Simulation summary

We ran r²SCAN on Ba2GaMg6Pd in R-3m and found that its resistivity × MFP, worst axis is 38.2 ×10⁻¹⁶ Ω m².
We ran r²SCAN on O6PtSr2Zn in R-3 and found that its resistivity × MFP, worst axis is 49.0 ×10⁻¹⁶ Ω m² and its spin polarisation of the current is -100 %.
We ran r²SCAN on Al5PdPtSr in Imm2 and found that its resistivity × MFP, worst axis is 20.2 ×10⁻¹⁶ Ω m².
When In3Pt12Sn in P4/mmm is calculated with r²SCAN, the resistivity × MFP, worst axis is 17.5 ×10⁻¹⁶ Ω m².
We ran r2SCAN+rVV10 on Bi3SeY4 in Cmmm and found that its resistivity × MFP, worst axis is 30.6 ×10⁻¹⁶ Ω m².
We ran r²SCAN on Sc2Sb in I4/mmm and found that its resistivity × MFP, worst axis is 26.7 ×10⁻¹⁶ Ω m² and its spin polarisation of the current is 16 %.
When La2Ni15Rh2 in R-3m is calculated with r²SCAN, the resistivity × MFP, worst axis is 18.0 ×10⁻¹⁶ Ω m² and the spin polarisation of the current is 36 %.
When Cu4AuZn5 in P4/mmm is calculated with r²SCAN, the resistivity × MFP, worst axis is 10.7 ×10⁻¹⁶ Ω m².
We ran r²SCAN on Cu4Ir2La3 in C2/m and found that its resistivity × MFP, worst axis is 43.0 ×10⁻¹⁶ Ω m².
We ran r²SCAN on BaIrSi2 in R-3m and found that its resistivity × MFP, worst axis is 22.6 ×10⁻¹⁶ Ω m².
When AlCu2Y in P6_3/mmc is calculated with r²SCAN, the resistivity × MFP, worst axis is 16.7 ×10⁻¹⁶ Ω m².
When Ti2Cr3Mn in R-3m is calculated with r²SCAN, the resistivity × MFP, worst axis is 57.4 ×10⁻¹⁶ Ω m².
We ran r²SCAN on CaPtSi3Y in Imm2 and found that its resistivity × MFP, worst axis is 23.2 ×10⁻¹⁶ Ω m².
We ran r²SCAN on Hf3NiRu2 in P4/mmm and found that its resistivity × MFP, worst axis is 23.1 ×10⁻¹⁶ Ω m².
We ran r²SCAN on NiPt2 in I4/mmm and found that its resistivity × MFP, worst axis is 7.97 ×10⁻¹⁶ Ω m² and its spin polarisation of the current is 13 %.
When CoIr2Pd in R-3m is calculated with r²SCAN, the resistivity × MFP, worst axis is 11.5 ×10⁻¹⁶ Ω m².